First-principles data

rhombohedral CoSnF₆ (R3̄)
functional: HSE06
calculated band gap: 4.15 eV

V2Rh5Ge (Pbam)
functional: r2SCAN
field gradient Vzz (V): 0.34 ×10²¹ V/m²
field gradient's asymmetry (V): 0.93
quadrupole coupling size (V): 0.433 MHz
highest NQR line (V): 0.084 MHz
field gradient Vzz (Ge): 6.91 ×10²¹ V/m²
field gradient's asymmetry (Ge): 0.28

C10H12O3N2 (P1)
functional: r2SCAN with spin–orbit coupling
valence spin splitting: 0.00 meV
conduction spin splitting: 0.00 meV

tetragonal K₂Ag₈MnAl₅F₂₈ (P4/m)
functional: HSE06
calculated least direct gap: 3.10 eV

Zr5Te6 (P-3m1)
functional: r2SCAN
density: 7.04 g/cm³
energy above competing phases: 32 meV/atom
cohesive energy: 4.86 eV/atom
states at Fermi level: 0.51 per eV per atom

Y2CoZn (P21/m)
functional: r2SCAN
states at the Fermi level per eV per atom of its element (Y 4d): 0.75
states at the Fermi level per eV per atom of its element (Co 3d): 0.75
states at the Fermi level per eV per atom of its element (Zn 3d): 0.013

orthorhombic TaV₂Si₆ (C222)
functional: r2SCAN
volume: 13.2 Å³/atom

hexagonal Hf₂N₂Se (P6₃/mmc), point defect Nᵢ, at the chemical potential limit most favorable to the defect
functional: r2SCAN with HSE06 band edges
formation energy with Fermi level at valence band top (charge +1): 4.08 eV
formation energy with Fermi level at valence band top (charge 0): 4.66 eV
formation energy with Fermi level at valence band top (charge -1): 5.00 eV
formation energy with Fermi level at valence band top (charge -2): 6.59 eV
formation energy with Fermi level at valence band top (charge -3): 7.19 eV